Calculations on YGaSe2 (R3m, no. 160) with DFT (r2SCAN) yield a cell volume (hexagonal axes) of 316.2 Å³ and a number of formula units Z of 3.
Calculations on CsFeGe3O8 (C2) with PBE+U yield a cell volume of 936.5 Å³ and a number of formula units Z of 4.